Simulation summary

[DFT-PBEsol] tetragonal Na2TeCl4Br2 (I4/mmm): unit-cell volume = 513.3 Å³, number of atoms in the cell = 18
[hybrid DFT (HSE06)] orthorhombic MgCd2SSe2 (Cmc21): unit-cell volume (24 atoms) = 643.0 Å³
[DFT (r2SCAN)] orthorhombic TiIr2O6 (Pbcn): unit-cell volume (Z = 4) = 378.0 Å³
[PET-OMat-S (machine-learned potential)] orthorhombic TaWGeSi3 (Amm2): unit-cell volume = 175.4 Å³, number of atoms in the cell = 12
[vdW-DF2] hexagonal MnAs (P63/mmc) (remark: doubtful): unit-cell volume (4 atoms) = 74.88 Å³
[r²SCAN+rVV10] NdInO3 (P63cm): unit-cell volume = 449.4 Å³, number of atoms in the cell = 30
[hybrid DFT (HSE06)] Sr2LuTa3O11 (P21/m): unit-cell volume (Z = 2) = 430.1 Å³
[PET-MAD-S 1.6 (machine-learned potential)] NaCl-type YS: unit-cell volume = 169.4 Å³, number of formula units Z = 4
[MACE-MPA-0 (machine-learned potential)] orthorhombic CdZnSSe (Pmn21): unit-cell volume = 200.1 Å³, number of formula units Z = 2
[DFT (LDA)] cubic Pb4Te3S (Pm-3m): unit-cell volume = 242.6 Å³, number of atoms in the cell = 8
[DFT-PBEsol] orthorhombic CdInGaS4 (P222): unit-cell volume (7 atoms) = 165.7 Å³
[MACE-MPA-0+D3(BJ) (machine-learned potential)] cubic antiperovskite Sr3SnO: unit-cell volume = 132.6 Å³, number of formula units Z = 1
[PBE+U] tetragonal HoVO4 (I41/amd): unit-cell volume = 323.0 Å³, number of atoms in the cell = 24
[hybrid DFT (HSE06)] Heusler HfNi2Al: unit-cell volume = 221.9 Å³, number of formula units Z = 4
[r²SCAN+U] orthorhombic K2LiCoF6 (Immm): unit-cell volume = 250.8 Å³, number of atoms in the cell = 20
[DFT-PBEsol] monoclinic CdHg3SSeTe2 (Cm): unit-cell volume (16 atoms) = 488.0 Å³
[MACE-MPA-0 (machine-learned potential)] orthorhombic CrMn3Ni2 (Amm2): unit-cell volume (Z = 2) = 138.1 Å³
[DFT-PBEsol] orthorhombic Ba2SiO4 (Pnma): unit-cell volume = 437.4 Å³, number of formula units Z = 4
[DFT (LDA)] tetragonal K2O (P42/mnm): unit-cell volume = 140.5 Å³, number of formula units Z = 2, volume per atom = 23.41 Å³
[DFT (r2SCAN)] Ag2Cu2Cd2SnGeSe8 (C2): unit-cell volume (32 atoms) = 814.6 Å³
[PET-OMat (a learned potential that was trained on PBE), at its own relaxed structure and not DFT's] farringtonite Mg3(PO4)2 (P21/c): unit-cell volume = 329.7 Å³, number of atoms in the cell = 26
[PET-MAD-S 1.6 (machine-learned potential)] rhombohedral Sr2SSe (R3m): unit-cell volume (hexagonal axes) = 352.0 Å³, number of formula units Z = 3
[DFT-PBE] Ru2Pt (P-3m1): unit-cell volume = 43.40 Å³, number of formula units Z = 1
[rev-vdW-DF2] AlB2-type NbB2: unit-cell volume (Z = 1) = 27.72 Å³, volume per atom = 9.240 Å³
[r²SCANh] triclinic ZnTiO3 (P1): unit-cell volume = 306.6 Å³, number of formula units Z = 6
[DFT (r2SCAN)] Y2PdGa6 (P-3m1): unit-cell volume (9 atoms) = 166.0 Å³
[optB88-vdW] CsRb3H4 (Pm-3m): unit-cell volume = 224.6 Å³, number of atoms in the cell = 8
[DFT (r2SCAN)] triclinic InAlSe2 (P-1): unit-cell volume = 224.6 Å³, number of atoms in the cell = 8, volume per atom = 28.08 Å³
[SevenNet-l3i5 (machine-learned potential)] Mg2VSb3 (Cmcm): unit-cell volume = 673.1 Å³, number of formula units Z = 4
[rev-vdW-DF2] monoclinic Ge4SSe3 (Pm): unit-cell volume (8 atoms) = 182.7 Å³
[r²SCAN+rVV10] Ba2Sc2O5 (P4/mmm): unit-cell volume = 140.5 Å³, number of atoms in the cell = 9
[r²SCAN+rVV10] La6RuBr10 (P-1): unit-cell volume (17 atoms) = 559.6 Å³